Calculated properties

We ran HSE06 on Cl on O's site in C10H6N2O4 in P-1 (site 2i at 0.29 0.43 0.92) and found that its (1+/0) defect level above the top of the valence band is 0.61 eV and its (1+/0) defect level below the bottom of the conduction band is 2.22 eV.

We ran r2SCAN on LiRaH3 in Pm-3m and found that its Bader volume averaged over Li sites is 3.6 Å^3, its Bader volume averaged over Ra sites is 29.0 Å^3 and its Bader volume averaged over H sites is 12.3 Å^3.

When KPtAgH6 in P312 is calculated with r2SCAN, the E above hull is 49 meV/atom, the E_coh is 2.80 eV atom⁻¹, the crystallographic density Dx is 4.84 g/cm³ and the heat of formation with spin-orbit effects included is -0.204 eV atom⁻¹.

When α-niobium oxide phosphate (evaluated at temperature T = 600 K) is calculated with r2SCAN, the 50% thermal conductivity accumulation frequency at 100 nm grain size is 126 cm-1 and the 90% thermal conductivity accumulation frequency at 100 nm grain size is 823 cm-1.

When RhNiP in No. 216 (lattice fixed to that of CuNiP) is calculated with WC, the net magnetic moment μ is 0.0 Bohr magnetons per atom.

We ran r2SCAN on Pd3PtAl3Si in No. 146 and found that its cell volume per atom is 14 Å³/atom.

We ran r2SCAN on Mn2AlC in No. 194 and found that its 450 nm reflectance is 45 %, its 550 nm reflectance is 54 %, its 633 nm reflectance is 52 % and its 650 nm reflectance is 50 %.

We ran r2SCAN on TiMo in Pm-3m and found that its cell volume per atom is 16 Å³/atom.

When ordered CuTe0.5Se0.5 in No. 160 is calculated with r2SCAN, the Se 4p electron count per atom (filled states) is 4.8 and the band center ε_4p − EF of occupied Se states is -3.19 eV.

We ran WC on ScPt2Hg in No. 123 and found that its cell volume per atom is 17 Å³/atom.

We ran r2SCAN on Sc6CuAg5 in No. 71 and found that its width of the hyperbolic frequency range is 0.00 eV and its average interband dielectric loss factor ε″ over the 800–2500 nm band is 16.

When Pd3Se8 in No. 148 is calculated with r2SCAN with the coupling to phonons, the Sommerfeld coefficient γ (r2SCAN, SOC-corrected where applicable) is 23.57 mJ/(mol K²).

When Pt7Cu in No. 225 is calculated with r2SCAN, the crystallographic density Dx is 19.96 g/cm³, the energy above the lowest-energy combination of other phases is -10 meV/atom, the E_coh is 5.54 eV atom⁻¹ and the density of states at the Fermi energy is 1.16 per eV per atom. Experiment gives Pt7Cu (Fm-3m) a density of 19.958 g/cm³ (kitagohaite, Ca7Ge type, calculated from X-ray cell).

We ran r2SCAN on La2MgIn in No. 225 and found that its cell volume per atom is 31 Å³/atom.

We ran r2SCAN on UPdIn in No. 189 and found that its E_f is -0.5 eV atom⁻¹.

When Sr3PtAu3 in No. 12 is calculated with r2SCAN, the partial DOS of Sr 4d states at EF per eV and Sr atom is 0.40, the partial DOS of Pt 5d states at EF per eV and Pt atom is 0.20 and the partial DOS of Au 5d states at EF per eV and Au atom is 0.049.

When Zn2MnF6 in No. 146 is calculated with r2SCAN+U and HSE06 (remark: signs depend on the cell's orientation), the d11 is 1.7 pC/N, the d14 is 6.5 pC/N, the d15 is -1.4 pC/N, the d22 is -2.4 pC/N, the d31 is 0.1 pC/N and the d33 is 2.5 pC/N.

We ran r2SCAN on Hf4Ta2AlC5 in P-62m and found that its crystallographic density Dx is 12.23 g/cm³, its energy above the lowest-energy combination of other phases is 4 meV/atom, its E_coh is 7.84 eV atom⁻¹ and its density of states at the Fermi energy is 0.19 per eV per atom.

We ran r2SCAN on Co3RhIr4 in No. 51 and found that its mean Bader charge on cobalt atoms is 0.51 e, its mean Bader charge on rhodium atoms is -0.02 e and its mean Bader charge on iridium atoms is -0.38 e.

We ran r2SCAN+rVV10 with HSE06 band edges on As incorporated on the Se sublattice (As_Se) in cristobalite-like germanium(IV) selenide in No. 122 and found that its zero-phonon line for hole capture in charge state -1 is 1.25 eV, its dFC (hole capture, initial charge state -1) is 0.23 eV, its avg. phonon energy (h⁺ capture at q = -1) is 29 meV, its lower limit on the Huang–Rhys factor for hole capture by a center of charge -1 is 8.0, its classical activation energy for non-radiative capture of a hole by the defect with charge -1 is 1.11 eV and its PL peak position for radiative hole capture by the -1 charge state is 1.02 eV.

When Bi3TeSe3 in No. 11 is calculated with r2SCAN+rVV10, the band center ε_5p − EF of occupied Te states is -3.45 eV, the Se 4p electron count per atom (filled states) is 4.5 and the band center ε_4p − EF of occupied Se states is -3.17 eV.

When Mn3Fe2Ge2Si in No. 63 is calculated with r2SCAN, the bulk elastic modulus is 118 GPa.

We ran r2SCAN+rVV10 on C15H20O3 in No. 2 and found that its E above hull is 124 meV/atom, its E_coh is 4.74 eV atom⁻¹ and its crystallographic density Dx is 1.37 g/cm³.

We ran r2SCAN+U on MnGeF4 in Pmn21 and found that its average spin moment per Mn atom including induced moments is 5 μ_B.

When ZrSc5Ru8In2 in P2/m is calculated with r2SCAN, the density of states N(E) averaged over approximately EF ± 0.4 eV is 0.742 states/eV per atom, the shear modulus (VRH average) is 72.79 GPa, the isotropic Young's modulus in the Voigt–Reuss–Hill (VRH) scheme is 190.3 GPa, the Hill-averaged Poisson ratio is 0.307, the polycrystalline longitudinal elastic wave velocity vl is 5.531 km/s and the transverse sound velocity vt of the polycrystalline aggregate is 2.916 km/s.

We ran HSE06 on Ti3PdPt2Ge2Si in No. 38 and found that its theoretical bandgap is 0.0 eV.

When Ba3Cr2WO9 in No. 194 (evaluated at temperature T = 600 K) is calculated with r2SCAN+U, the phonon frequency below which 50% of the heat is carried is 59 cm-1 and the phonon frequency below which 90% of the heat is carried is 254 cm-1.

When Sr2Pt4CuSn3 in P-4m2 is calculated with r2SCAN, the interband contribution to ε2 at 0.5 eV is 76, the interband contribution to ε2 at 0.75 eV is 41, the interband contribution to ε2 at 1 eV is 24, the interband contribution to ε2 at 1.25 eV is 20, the interband contribution to ε2 at 1.5 eV is 18 and the interband contribution to ε2 at 2 eV is 9.4.

We ran HSE06 on Ca2RhIr3As4 in No. 115 and found that its theoretical bandgap is 0.0 eV.

We ran r2SCAN on Zr2Pt4Zn3 in No. 12 and found that its electronic density of states at the Fermi level N(EF) is 0.30 per eV per atom.

We ran HSE06 on Y2ZrS5 (110) in No. 62 (S termination above 2 S, from the bulk band edges) and found that its surface electron affinity is 4.1 eV.

When FeRu6Al5 in Immm is calculated with r2SCAN, the ρλ figure of merit along the worst transport axis is 18.4 ×10⁻¹⁶ Ω m².